{"compound": "TaReSi", "space_group": "P-62m", "system": "(11-21) surface", "method": "r2SCAN", "adsorption energy of F by r2SCAN [eV]": -1.857}